Calculated properties

Compound & Space group & Functional & Remark & Result \\
\hline
CuAg$_{3}$Cd$_{2}$Ge$_{2}$Se$_{4}$Te$_{4}$ & P1 & r2SCAN & - & unit cell volume 452.1 Å³; number of atoms in the cell 16 \\
GaSe$_{3}$S$_{3}$Cl$_{3}$ & P-1 & r2SCAN+D4 & - & unit cell volume 588.6 Å³; number of atoms in the cell 20 \\
AuAlSeS & Cm & PBEsol & - & volume of the conventional unit cell (Z = 6) 497.7 Å³; volume per atom 20.74 Å³ \\
YTa$_{2}$NbO$_{6}$ & Cmcm & r2SCAN & - & volume of the unit cell 508.8 Å³; number of formula units Z 4; volume per atom 12.72 Å³ \\
TiIrCoAl & P4mm & SevenNet-0 (machine-learned potential) & - & unit-cell volume 53.69 Å³; number of atoms in the cell 4 \\
GaBSb$_{2}$ & R3m & r2SCAN & - & conventional cell volume (hexagonal axes) 279.6 Å³; number of atoms in the cell 12; volume per atom 23.30 Å³ \\
CaReBr$_{5}$Cl & P1 & rVV10 & not the ground state & unit cell volume 242.5 Å³; number of formula units Z 1; volume per atom 30.31 Å³ \\
C$_{10}$H$_{14}$O$_{4}$Pt & P-1 & r2SCAN+D3(BJ) & - & conventional cell volume 264.4 Å³; number of formula units Z 1 \\
Mn$_{3}$Pt$_{4}$Zn & Pmmm & r2SCAN & - & volume of the unit cell 117.0 Å³; number of formula units Z 1; volume per atom 14.62 Å³ \\
CaMgGa3 & I-4m2 & LDA & - & unit-cell volume 197.5 Å³; number of atoms in the cell 10 \\
LaCdIn2Al4 & P4/mmm & MS2 & - & volume of the conventional unit cell 183.7 Å³; number of formula units Z 1 \\
CsMnF$_{5}$ & Pmc2$_{1}$ & PBE+U & - & conventional cell volume 516.3 Å³; number of atoms in the cell 28; volume per atom 18.44 Å³ \\
In$_{2}$AlN$_{3}$ & P3m1 & PBEsol & - & unit-cell volume 164.9 Å³; number of atoms in the cell 12 \\
BaSrF$_{4}$ & P4/nmm & LDA & - & unit cell volume (12 atoms) 199.2 Å³ \\
Mg3GeS4 & I-42m & TM & - & volume of the unit cell 376.9 Å³; number of formula units Z 2 \\
Zr$_{5}$AlC$_{3}$H & P3m1 & r2SCAN & - & cell volume V 149.0 Å³; number of formula units Z 1; volume per atom 14.90 Å³ \\
Bi$_{2}$O$_{3}$ & Fdd2 & r2SCAN & doubtful: it relaxed to a cell whose proportions differ from the given one's by over 8% & unit cell volume (40 atoms) 976.7 Å³ \\
9R-ZnS & - & WC & - & cell volume (hexagonal axes, Z = 9) 353.1 Å³ \\
Ga$_{2}$Al$_{2}$AsSb$_{3}$ & Fmm2 & r2SCANh & - & unit cell volume (32 atoms) 872.8 Å³ \\
Pb5S2Br6 & C2/m & r2SCAN+rVV10 & - & conventional cell volume 807.3 Å³; number of formula units Z 2; volume per atom 31.05 Å³ \\
SnWSe$_{5}$ & Pca2$_{1}$ & r2SCAN+rVV10 & - & conventional cell volume (Z = 8) 1564 Å³ \\
ScHfN$_{2}$ & R-3m & PBEsol & - & volume of the conventional unit cell (hexagonal axes) 135.0 Å³; number of formula units Z 3 \\
FeVO4 & Immm & vdW-DF-C09 & - & cell volume 110.1 Å³; number of formula units Z 2; volume per atom 9.172 Å³ \\
LaY$_{5}$Al$_{4}$ & P4/mmm & PBEsol & - & unit cell volume 247.1 Å³; number of formula units Z 1 \\